Calculated properties

PET-OMat-S+D3(BJ) (machine-learned potential) run on GeNiTi (No. 62) finished: unit-cell volume = 161.5 Å³, number of formula units Z = 4
rVV10 run on AgCaClSe (No. 166) finished: cell volume V (hexagonal axes, 24 atoms) = 594.9 Å³
r²SCAN+U run on Co4Cu3MgO12 (No. 204) finished: volume of the conventional unit cell (40 atoms) = 349.2 Å³
WC run on Mg2Mn3O8 (No. 12) finished: unit cell volume (26 atoms) = 262.5 Å³
PBE run on C12Fe5Sm2Y6 (No. 12) finished: unit cell volume = 727.0 Å³, number of atoms in the cell = 50
LDA run on AlBN2 (P-6m2) finished: unit cell volume = 43.00 Å³, number of formula units Z = 1
PET-MAD-S 1.6 (machine-learned potential) run on SiSn (No. 186) finished: cell volume V = 109.6 Å³, number of formula units Z = 2, volume per atom = 27.40 Å³
r²SCAN run on O3SbSr (No. 14) finished: conventional cell volume (Z = 4) = 286.2 Å³, volume per atom = 14.31 Å³
MACE-MPA-0 (machine-learned potential) run on N2SeU2 (No. 164) finished: volume of the conventional unit cell = 87.46 Å³, number of formula units Z = 1
r²SCAN run on CoFePtNi (P2/m) finished: unit-cell volume = 49.79 Å³, number of formula units Z = 1, volume per atom = 12.45 Å³
SOGGA run on Au2YZn3 (No. 191) finished: cell volume V = 104.0 Å³, number of formula units Z = 1
r²SCAN+rVV10 run on monoclinic CsSnCl3 (P21/c) finished: cell volume V = 661.6 Å³, number of formula units Z = 4
r²SCAN+U run on F2O7P2V3 (No. 164) finished: unit cell volume = 187.3 Å³, number of formula units Z = 1, volume per atom = 13.38 Å³
PET-OMat-S (machine-learned potential) run on Ge2Ni3PtSi2 (No. 99) finished: cell volume V (Z = 1) = 106.3 Å³
MACE-MPA-0+D3(BJ) (machine-learned potential) run on CaBeO4 (P21/c) finished: unit-cell volume = 115.7 Å³, number of atoms in the cell = 12
PET-MAD-S 1.6 (machine-learned potential) run on AuLi2Sn (No. 216) finished: unit cell volume (16 atoms) = 271.9 Å³